At the EAM (force field) level, PtAgCu₂ (R3̄m, No. 166) shows a cell volume V (hexagonal axes) of 331.6 Å³, a number of atoms in the cell of 24 and a volume per atom of 13.82 Å³.
At the SevenNet-l3i5 (machine-learned potential) level, Ni₅GeAs (P4/mmm, No. 123) shows a volume of the unit cell of 85.94 Å³ and a number of atoms in the cell of 7.
At the PBE level, ZrNbSi₄ (F222, No. 22) shows a unit cell volume (24 atoms) of 374.7 Å³ and a volume per atom of 15.61 Å³.
According to r2SCAN, Sc₁₆Pt₇Ge₈ (Pm, No. 6) has a unit cell volume (Z = 1) of 607.3 Å³.